Computed values

crystal & symmetry & method & unit-cell volume (6 atoms) [Å³] & volume per atom [Å³] \\
\hline
Cd3LaZr2 & P4/mmm & DFT-r2SCAN & 140.8 & 23.47 \\